kesterite Ag2ZnGeS4 (I-4) / DFT (r2SCAN) / powder d: 17.3 pm/V / largest d with pump and harmonic polarised alike: 23.7 pm/V / Miller ratio: 0.105 pm/V
TaMoCN (P3m1), +0.5% biaxial strain in the (0001) plane / SevenNet-0 (machine-learned potential) / volume: 10.9 Å³ per atom
Ta₂VGa₂ (P4/mbm, no. 127) / DFT (r2SCAN) / quadrupole coupling size (V): 1.73 MHz / highest NQR line (V): 0.371 MHz / field gradient Vzz (Ga): -1.92 ×10²¹ V/m² / field gradient's asymmetry (Ga): 0.67 / quadrupole coupling size (Ga): 7.93 MHz / highest NQR line (Ga): 4.25 MHz
Pa₃IBr₇ (P3m1, no. 156) / r2SCAN+rVV10 / energy of formation: -1.45 eV per atom
Ba₄O₃ (P4̄3m, no. 215), Sr-on-Ba substitution (SrBa), substituted fraction x = 1/16 / DFT (r2SCAN) / substitution energy: -0.07 eV
MgHgTe₂ (I4̄2d, no. 122) / DFT (r2SCAN) / bulk modulus: 39 GPa
MnFeCoGa (Pmmm, no. 47) / DFT (r2SCAN) / mean Bader basin volume (Mn): 11.3 Å³ / mean Bader basin volume (Fe): 12.1 Å³ / mean Bader basin volume (Co): 12.6 Å³ / mean Bader basin volume (Ga): 13.6 Å³
As4Se2S3 (C2/c), -3.6% uniaxial strain along [100] / HSE06+D3(BJ) / onset of strong absorption (10 per μm): 2.092 eV / reflectance at 589 nm: 33.53 % / refractive index at 589 nm: 3.681 / refractive index at 193 nm: 2.082 / extinction coefficient at 193 nm: 1.880
RuIr₅Ga₄ (P4/mmm, no. 123) / DFT (r2SCAN) / elastic constant (C11): 474 GPa / elastic constant (C12): 115 GPa / elastic constant (C13): 217 GPa / elastic constant (C33): 311 GPa / elastic constant (C44): 99.4 GPa / elastic constant (C66): 102 GPa
Ta₃NbW (C2/m, no. 12) / DFT (r2SCAN) / interband ε2 (0.5 eV): 90 / interband ε2 (0.75 eV): 28 / interband ε2 (1 eV): 14 / interband ε2 (1.25 eV): 9.8 / interband ε2 (1.5 eV): 10 / interband ε2 (2 eV): 15
Sr₃O₂I₂ (C2/m, no. 12) / r2SCAN+rVV10 / electron density of states mass: 0.56 m_e / effective density of conduction states at 300 K: 1e+19 per cm³ / distance to the next conduction band: 0.86 eV / hole mass: 7.1 m_e / hole density of states mass: 13 m_e / effective density of valence states at 300 K: 1.1e+21 per cm³
K2Zn2TeO6 (C2/m) / DFT (r2SCAN) / computed band gap: 2.84 eV